Simulation summary

* CuGa4Al (I4/mcm): DFT (PBEsol) ΔE_f -0.06 eV atom⁻¹
* K3Rh2Cl9 (P63/mmc): r2SCAN+rVV10 electron effective mass 1.50 m0
* Rh2In2Sn (P-3m1), +3% biaxial strain in the (0001) plane, other dimensions held: HSEsol lowest optical-branch frequency at the BZ center (negative for an imaginary mode) 96.66 cm⁻¹
* (001) magnesium tungstate surface (P2/c, no. 13), O termination above O, from the bulk band edges: HSE06 hybrid DFT surface ionization potential (IP) 8.70 eV
* WNi9Ga2 (P4/mmm): r2SCAN meta-GGA tungsten 5d occupation number per atom 5.0, occupied W 5d band center relative to the Fermi level -4.18 eV, nickel 3d occupation number per atom 8.8, occupied Ni 3d band center relative to the Fermi level -2.19 eV, gallium 4s occupation number per atom 1.3, occupied Ga 4s band center relative to the Fermi level -7.61 eV
* YPdGe (Imm2, no. 44): r2SCAN meta-GGA V/N 19.4 Å³/atom
* aluminum nitride, substitutional hafnium impurity at the aluminum site paired with a substitutional zinc impurity at the aluminum site (Hf(Al)–Zn(Al)): HSE06 hybrid DFT (+/0) donor level above the valence band 0.41 eV, (+/0) donor level below the conduction band 5.19 eV, (0/-) acceptor level above the valence band 5.38 eV, (0/-) acceptor level below the conduction band 0.22 eV
* LuPt (Pnma, no. 62): r2SCAN meta-GGA total DOS at the Fermi energy calculated with SOC 0.52 per eV per atom, E_coh with spin-orbit coupling 6.01 eV atom⁻¹
* nickel tantalate (P321, no. 150): r2SCAN+U rms atomic displacement of nickel per Cartesian direction at 298 K 0.063 Å, rms atomic displacement of tantalum per Cartesian direction at 298 K 0.054 Å, rms atomic displacement of oxygen per Cartesian direction at 298 K 0.069 Å
* (110) SrScCuTe3 surface (Cmcm, no. 63), 4.0 Å film: r2SCAN+rVV10 surface EA 3.86 eV
* VPt6Ga (P4/mmm, no. 123): r2SCAN meta-GGA stiffness coefficient c11 347 GPa, stiffness coefficient c12 196 GPa, stiffness coefficient c13 198 GPa, stiffness coefficient c33 339 GPa, stiffness coefficient c44 97.7 GPa, stiffness coefficient c66 109 GPa
* Mg2CuAl (P63/mmc): HSE12 theoretical energy gap 0.00 eV
* NaGdCu6O8 (Pm-3, no. 200): r2SCAN meta-GGA electron effective mass 1.40 m0
* NbCo3Si4 (R3, no. 146): r2SCAN meta-GGA lowest optical-branch frequency at the BZ center (negative for an imaginary mode) 109.9 cm⁻¹
* CrMnPd6 (P4/mmm, no. 123): r2SCAN meta-GGA Cr 3d projected DOS at the Fermi level (states/eV per Cr atom) 1.47, Mn 3d projected DOS at the Fermi level (states/eV per Mn atom) 0.14, Pd 4d projected DOS at the Fermi level (states/eV per Pd atom) 0.93
* CsLiAlSb2 (C2/m, no. 12): HSE06 hybrid DFT theoretical band gap in the presence of spin-orbit coupling 0.00 eV
* HgBeTe2 (I-42d), V on Hg's site, in the growth that favours it most: r2SCAN+rVV10 with HSE06 band edges (remark: further charges may be stable) midgap formation energy 1.09 eV
* TaVO5 (Pnma, no. 62): HSE06 hybrid DFT theoretical largest energy gap near the Fermi level 3.647 eV, theoretical ε(lowest unoccupied) − ε(highest occupied) 3.647 eV
* K3CdNp2O9 (P-3m1, no. 164): r2SCAN meta-GGA magnitude of the Np spin magnetic moment with spin-orbit coupling 0.47 μB
* KPb2I5 (I4/mcm, no. 140): r2SCAN+rVV10 rms atomic displacement of potassium per Cartesian direction at 298 K 0.206 Å, rms atomic displacement of lead per Cartesian direction at 298 K 0.183 Å, rms atomic displacement of iodine per Cartesian direction at 298 K 0.161 Å
* La3Mo4O16F (P-1, no. 2), substitutional chlorine impurity at the oxygen site (Cl(O)), site 2i at 0.45 0.83 0.0, in the growth that favours it most: r2SCAN with HSE06 band edges (remark: further charges may be stable) midgap formation energy 0.77 eV
* AgNiFeF6 (P-31c, no. 163), at 300 K: r2SCAN+U κ_lat (a axis) 2.4 W/mK, lattice contribution to the b-axis thermal conductivity 2.4 W/mK, phonon thermal conductivity parallel to c 1.1 W/mK
* Ir2Zn6Ga (C2/m, no. 12): r2SCAN meta-GGA mean Bader charge on iridium atoms -1.01 e, mean Bader charge on zinc atoms 0.24 e, mean Bader charge on gallium atoms 0.58 e
* MgZn4Se5 (P3m1, no. 156): Boltzmann equation in r2SCAN anisotropy factor κ_lat(max)/κ_lat(min) at room temperature from the BTE with the r2SCAN meta-GGA 1.54, lattice thermal conductivity along the least conductive direction at room temperature (BTE, r2SCAN) 8.85 W/mK, mean relative spectral width of the phonon modes at room temperature from Boltzmann transport theory at the r²SCAN level 0.85 %, lattice thermal conductivity (κ_xx + κ_yy + κ_zz)/3 at room temperature (r2SCAN, BTE) 12.04 W/mK